First-principles data

[r2SCAN+D3(BJ)-ATM] rhombohedral Hf8C4N [R-3m, rhombohedral], oxygen-on-carbon substitution (site 1 of 2), sublattice concentration 1/8 (remark: doubtful: it includes the strain energy of another functional's geometry): substitutional energy = -3.4 eV
[PET-OMAD-S (machine-learned potential)] tetragonal VCuAl2 [P4/mmm, tetragonal]: lowest q = 0 optical phonon frequency ν_opt (minus sign if imaginary) = 172.9 cm-1